amorphous Zr2Al2O7, Pt on Al's site, mean over sites
functional: r2SCAN meta-GGA
remark: the same calculation in HSE06 failed its lab check; a learned potential made the glass
(+1/0) defect level above the top of the valence band: 1.57 eV
(0/-1) defect level above the top of the valence band: 1.45 eV
(-1/-2) defect level above the top of the valence band: 3.26 eV
(-2/-3) defect level above the top of the valence band: 2.85 eV
(+1/-1) defect level above the top of the valence band: 1.51 eV
(-1/-3) defect level above the top of the valence band: 3.05 eV

Ga<sub>2</sub>Th [#191], free holes
functional: r2SCAN + spin-orbit coupling
remark: The undoped crystal's own electrons and holes change the coefficient by 10 μV/K or more up to 10²¹ per cm³ at 300 K, up to 10²¹ at 600 K and up to 10²¹ at 900 K, and the second set's often at heavier doping and lower temperature too. Those values, of which some even have their sign reversed, hang on the overlap, and on giving electrons and holes the same relaxation time. r2SCAN can close a real gap
maximum S²σ/τ at 300 K: 1.3 ×10¹⁰ W/(m K² s)
maximum S²σ/τ at 600 K: 1.0 ×10¹⁰ W/(m K² s)
maximum S²σ/τ at 900 K: 0.16 ×10¹⁰ W/(m K² s)

La2Ti2O7 [P21]
functional: r2SCAN meta-GGA
energy spacing of the two uppermost valence bands: 0.00 eV

AuCu2Sn [Amm2]
functional: r2SCAN meta-GGA
ΔE<sub>f</sub>: 0.0 eV per atom

PbGe<sub>3</sub>S<sub>4</sub> [#6]
functional: r2SCAN+rVV10
energy above hull (E<sub>hull</sub>): 55 meV/atom
atomization energy per atom: 3.81 eV per atom
ρ: 5.20 g cm⁻³
SOC-corrected formation energy: -0.332 eV per atom

amorphous zirconia–largely disordered Tc<sub>3</sub>Ba interface, interfacial oxygen 7 nm⁻²
functional: r2SCAN meta-GGA
remark: a learned potential made the glass; this method failed its lab check
effective work function: 3.588 eV

Al<sub>3</sub>Ti<sub>4</sub> [#191], +2% strain along the [11-20] axis, no transverse cell relaxation
functional: vdW-DF-C09
near-Fermi-level density of states (DOS, window half-width ≈ 0.2 eV): 0.600 states/eV per atom

Ruddlesden–Popper V<sub>2</sub>Sr<sub>3</sub>O<sub>7</sub>
functional: r2SCAN meta-GGA
ΔE<sub>f</sub>: -3.1 eV per atom